DFT results

r2SCAN+rVV10 gives K4CePu3S8 [R-3m] a V/N of 27.1 A^3/atom.
r2SCAN predicts that BaIr2Zn2B [P4/mmm] has a number of 5p electrons per barium atom in filled states of 6.0, an occupied Ba 5p band center relative to the Fermi level of -13.55 eV, a number of 5d electrons per iridium atom in filled states of 8.2, an occupied Ir 5d band center relative to the Fermi level of -3.27 eV, a number of 3d electrons per zinc atom in filled states of 10 and an occupied Zn 3d band center relative to the Fermi level of -7.34 eV.
r2SCAN+rVV10 predicts that fcc Au(111)/orthorhombic AlGaN2(100) [wurtzite (11-20)], fit 3 (remark: this method failed a lab check: work of separation) has a work per unit area to separate the interface into two free surfaces of 1.37 J m-2.
r2SCAN+U gives Ca5Cu2Ir2O12 [P1] a magnetic moment per atom of 0.00 Bohr magnetons per atom.
r2SCAN+rVV10 gives Ba3Pd6Sb2As [P-3m1] a ⟨ε2^inter⟩ (800–2500 nm) of 17.
r2SCAN gives Sc6IrSn2 [P-62m] a wavelength of the reflectance dip of 430 nm and a R at the reflectance dip of 38 %.
rev-vdW-DF2 predicts that C6H16Al2Cl4N2 [P-1] (at 1.5 GPa) has a theoretical minimum vertical band gap of 5.795 eV.
r2SCAN+rVV10 shifted to the HSE06 gap gives MgSb2S4 [C2/m] a refractive index at 589 nm in a direction 45° from the a axis of 2.60, a refractive index nb at 589 nm of 3.10 and a refractive index n for 589 nm light polarised at 27° to the c axis of 3.11.
r2SCAN+rVV10 gives Cr2PaSe6 [C2/m] an E_form of -0.98 eV/atom.
r2SCAN gives Mn2TaAl [Fm-3m] (remark: metallic, and in good metals electrons carry most of the heat) a bulk/shear modulus ratio of 1.49, a speed of longitudinal sound waves of 4.83 km s⁻¹, a transverse elastic wave velocity vt of 2.87 km s⁻¹, an average elastic wave velocity vm of 3.18 km s⁻¹, a Debye temp. of 388 K and a κph,min of 0.99 W/m·K.
r2SCAN+rVV10 gives SrP [P-62m] a vib. free energy (50 K) of 32 meV/atom, a vib. free energy (100 K) of 28 meV/atom, a vib. free energy (200 K) of 10 meV/atom, a vib. free energy (298 K) of -20 meV/atom, a vib. free energy (600 K) of -152 meV/atom and a vib. free energy (1000 K) of -387 meV/atom.
r2SCAN+U shifted to the HSE06 gap predicts that CsSr2Cr2F11 [I4/mmm] has a long-wavelength limit of the optical refractive index n∞ of 1.49, an optical permittivity ε_opt of 2.22, a real refractive index (589 nm) of 1.50, a zero-frequency electronic birefringence Δn(0) of 0.002, a Δn at 589 nm of 0.002 and an Abbe no. of 79.
r2SCAN predicts that NaCaLuH6 [P-6] has a r2SCAN Eg w/o SOC of 3.60 eV.
r2SCAN gives Sr2SmSbO6 [P21/c] an optical permittivity ε_opt of 3.76, a vibrational part of the static dielectric constant of 13.3, a RI of 1.94, a n_max − n_min of 0.011, a below-gap reflectance of 0.102 and an αe of 16.6 Å³ per formula unit.
r2SCAN + SOC predicts that electrons in the conduction band of ordered Ga0.5Al0.5P [P-4m2] has a Seebeck coefficient at 900 K and a carrier concentration of 1e+18 cm⁻³ of -675 μV K⁻¹, a Seebeck coefficient at 900 K and a carrier concentration of 1e+19 cm⁻³ of -477 μV K⁻¹, a Seebeck coefficient at 900 K and a carrier concentration of 1e+20 cm⁻³ of -283 μV K⁻¹ and a Seebeck coefficient at 900 K and a carrier concentration of 1e+21 cm⁻³ of -121 μV K⁻¹.
the RPA on formation and cohesion (on r2SCAN's orbitals) predicts that ordered In0.5Al1.5S3 [P31] has an E_coh (RPA) of 4.03 eV/atom.